DFT results

- monoclinic SnAg₂BaSe₂S₂ (space group C2): r2SCAN and r2SCAN+rVV10 (remark: signs depend on the cell's orientation) electronic EO coefficient r43^el -1.39 pm/V, electronic EO coefficient r32^el -1.40 pm/V, electronic EO coefficient r12^el 0.85 pm/V, electronic EO coefficient r61^el 0.80 pm/V, electronic EO coefficient r63^el 0.01 pm/V, electronic EO coefficient r41^el 0.22 pm/V
- AlPS4 (space group P222): r2SCAN and r2SCAN+rVV10 (remark: signs depend on the cell's orientation) electronic EO coefficient r52^el 0.21 pm/V, electronic EO coefficient r41^el 0.20 pm/V, electronic EO coefficient r63^el 0.19 pm/V
- hexagonal GaBaAsO (space group P6₃mc): r2SCAN meta-GGA (remark: signs depend on the cell's orientation) electronic EO coefficient r33^el 0.20 pm/V, electronic EO coefficient r51^el 0.13 pm/V, electronic EO coefficient r13^el 0.07 pm/V
- monoclinic IrSnGaS₂ (space group Cm): r2SCAN meta-GGA (remark: signs depend on the cell's orientation) electronic EO coefficient r11^el -3.81 pm/V, electronic EO coefficient r21^el -1.96 pm/V, electronic EO coefficient r62^el -2.21 pm/V, electronic EO coefficient r23^el 1.65 pm/V, electronic EO coefficient r31^el -1.88 pm/V, electronic EO coefficient r53^el -1.81 pm/V
- orthorhombic AlNaP₂S₆ (space group Fdd2): r2SCAN meta-GGA (remark: signs depend on the cell's orientation) electronic EO coefficient r13^el 0.76 pm/V, electronic EO coefficient r33^el -0.64 pm/V, electronic EO coefficient r23^el -0.17 pm/V, electronic EO coefficient r51^el 0.56 pm/V, electronic EO coefficient r42^el -0.14 pm/V
- KLaSiS4 (space group P21): r2SCAN and r2SCAN+rVV10 (remark: signs depend on the cell's orientation) electronic EO coefficient r12^el 0.26 pm/V, electronic EO coefficient r32^el 0.23 pm/V, electronic EO coefficient r61^el 0.27 pm/V, electronic EO coefficient r52^el -0.01 pm/V, electronic EO coefficient r22^el -0.23 pm/V, electronic EO coefficient r43^el 0.19 pm/V
- Lu4Zr3O12 (space group P1): r2SCAN meta-GGA (remark: signs depend on the cell's orientation) electronic EO coefficient r62^el -0.16 pm/V, electronic EO coefficient r11^el -0.05 pm/V, electronic EO coefficient r12^el 0.07 pm/V, electronic EO coefficient r21^el -0.16 pm/V, electronic EO coefficient r13^el -0.11 pm/V, electronic EO coefficient r61^el 0.07 pm/V
- trigonal MgCO₃ (space group P321): r2SCAN meta-GGA (remark: signs depend on the cell's orientation) electronic EO coefficient r11^el -0.30 pm/V, electronic EO coefficient r41^el 0.00 pm/V